ScMg5In2 (Amm2, No. 38)
functional: r²SCAN
permittivity at 633 nm (ε1): -14
permittivity at 633 nm (ε2): 23

Ag3VO4 (C2/c), holes
functional: r2SCAN + spin-orbit coupling
remark: The undoped crystal's own electrons and holes change the coefficient by 10 μV/K or more up to 10¹⁸ per cm³ at 900 K, and the second set's often at heavier doping and lower temperature too. Those values hang on the gap, and on giving electrons and holes the same relaxation time. r2SCAN usually makes a gap too narrow. HSE06 gives these bands a gap of 2.03 eV
Seebeck coefficient at 300 K (doping 1e+18 per cm³): 615 μV/K
Seebeck coefficient at 300 K (doping 1e+19 per cm³): 418 μV/K
Seebeck coefficient at 300 K (doping 1e+20 per cm³): 228 μV/K
Seebeck coefficient at 300 K (doping 1e+21 per cm³): 81 μV/K

BaSiN2 (Cmce, No. 64), missing nitrogen atom, crystallographic site 8f, atomic coordinates (0, 0.1, 0.42)
functional: r2SCAN with HSE06 band edges
emission width at 300 K (hole capture at charge 0): 0.59 eV

ordered Ga0.25Al0.75N (Pmn21, No. 31), antisite nitrogen on the aluminum sublattice, 2a site, fractional coordinates 0, 0.83, 0.5, growth limit where the defect forms most readily
functional: r2SCAN with HSE06 band edges
formation energy with Fermi level in mid gap: 9.14 eV